Q: What does r²SCAN with HSE06 band edges give for a missing oxygen atom in indium disilicate (In2Si2O7) (space group No. 12) (site 2c at 0 0 0.5, in the growth that favours it most) (remark: further charges may be stable)?
A: The formation energy with Fermi level in mid gap is -0.33 eV.